With r2SCAN, we obtain for Cu4NiSi2S7 (P1) an average QTAIM charge of Cu of 0.55 e, an average QTAIM charge of Ni of 0.76 e, an average QTAIM charge of Si of 2.60 e and an average QTAIM charge of S of -1.17 e.
With r2SCAN+rVV10, we obtain for CsBi2Br7 (P-1, No. 2) an average QTAIM charge of Cs of 0.87 e, an average QTAIM charge of Bi of 1.50 e and an average QTAIM charge of Br of -0.55 e.